Simulation summary

Task: estimate the r2SCAN+rVV10 result for C8H10N4Se2 (C2/c).
Answer: formation energy 0.01 eV/atom

Task: estimate the r²SCAN result for Sc2HfCu4Si4 (Immm).
Answer: formation energy -0.62 eV/atom

Task: estimate the GGA-PBEsol result for NdVO3 (Pm-3m).
Answer: formation energy -2.99 eV/atom

Task: estimate the r²SCAN result for DyHoTm2N4 (P2/m).
Answer: formation energy -2.07 eV/atom

Task: estimate the DFT-LDA result for ZrNbMoIr (F-43m).
Answer: formation energy -0.44 eV/atom

Task: estimate the r²SCAN result for Sc4Co2Ga5 (P2/m).
Answer: formation energy -0.49 eV/atom

Q: What does rev-vdW-DF2 give for YSI (Pmmn)?
A: The formation energy is -2.12 eV/atom.

Task: estimate the r2SCAN+rVV10 result for KNaSe (P4/nmm).
Answer: formation energy -1.31 eV/atom